DFT results

Mg15Bi in P-6m2 by DFT-r2SCAN -> total DOS at the Fermi energy calculated with SOC 0.37 per eV per atom
LaMgPt2Al in I-4m2 by DFT-r2SCAN -> total DOS at the Fermi energy calculated with SOC 0.52 per eV per atom, E_coh with spin-orbit coupling 4.94 eV atom⁻¹
Ca4Au3Zn in Pmm2, #25 by DFT-r2SCAN -> total DOS at the Fermi energy calculated with SOC 0.56 per eV per atom
Y4PtAg in F-43m, #216 by DFT-r2SCAN -> total DOS at the Fermi energy calculated with SOC 0.82 per eV per atom